| compound | space group | theory | remark | result |
|---|---|---|---|---|
| molybdenum mononitride (MoN) | P6_3/mmc | PBE | - | cell volume V 80.85 Å³; number of atoms in the cell 8; volume per atom 10.11 Å³ |
| MnPd2Al | P4/mmm | PET-OMat-S (machine-learned potential) | not the ground state | cell volume V 59.19 Å³; number of atoms in the cell 4; volume per atom 14.80 Å³ |
| MgTi | Pm-3m | EAM (force field) | - | cell volume V 39.30 Å³; number of formula units Z 1 |
| C4H5O3F3 | C2 | r2SCAN+rVV10 | - | cell volume V (Z = 4) 568.8 Å³ |
| In4Se3 | R-3m | PBEsol | - | cell volume V (hexagonal axes) 533.6 Å³; number of formula units Z 3 |
| FeBaGe | Pnma | PBE | - | cell volume V (12 atoms) 320.5 Å³; volume per atom 26.71 Å³ |
| ScRh4Sn6 | I-42m | r²SCAN | - | cell volume V 456.7 Å³; number of atoms in the cell 22 |
| Al5InAs6 | R3 | r²SCAN | - | cell volume V (hexagonal axes, Z = 3) 853.0 Å³; volume per atom 23.69 Å³ |
| Rh6AlSi4 | P-6m2 | r2SCAN+SOC | - | cell volume V 152.4 Å³; number of atoms in the cell 11; volume per atom 13.86 Å³ |
| CaAuSi | P-6m2 | r²SCAN | - | cell volume V 65.52 Å³; number of atoms in the cell 3 |
| Sc4CPb2 | I4/mmm | OFR2 | - | cell volume V (14 atoms) 296.5 Å³ |
| Zn3Nb | P-6m2 | PBEsol | - | cell volume V (4 atoms) 60.51 Å³ |
| HfTa3N4 | Pmmm | r²SCAN | - | cell volume V 86.84 Å³; number of atoms in the cell 8; volume per atom 10.86 Å³ |
| A15 NiV3 | - | SG4 | - | cell volume V 98.52 Å³; number of atoms in the cell 8; volume per atom 12.31 Å³ |
| In4BAs3Sb2 | Cm | MACE-MPA-0 (machine-learned potential) | - | cell volume V (Z = 2) 569.1 Å³ |
| ordered Si0.5Sn0.5 | P-6m2 | MACE-MPA-0 (machine-learned potential) | - | cell volume V (4 atoms) 110.5 Å³ |
| HfZrSe2H4 | Pm | AM05 | - | cell volume V 94.00 Å³; number of formula units Z 1 |
| GeCO4 | I-4 | HSE06 | - | cell volume V (Z = 2) 133.4 Å³ |
| Bi3O4At | P4/mmm | r²SCAN | - | cell volume V 158.1 Å³; number of formula units Z 1 |
| Sn2CaBa3O9 | P-3m1 | PBEsol | - | cell volume V (15 atoms) 225.8 Å³ |
| BiSb3Se2Te4 | Cm | PBE+D3(BJ) | - | cell volume V 604.2 Å³; number of atoms in the cell 20 |
| Ga3PAsSb | P3m1 | PBEsol | - | cell volume V 142.1 Å³; number of formula units Z 1 |
| GaZnAuSr | R3m | r²SCAN | - | cell volume V (hexagonal axes) 282.7 Å³; number of formula units Z 3 |
| WC-type niobium nitride | - | PET-OMat-S (machine-learned potential) | - | cell volume V (Z = 1) 22.22 Å³ |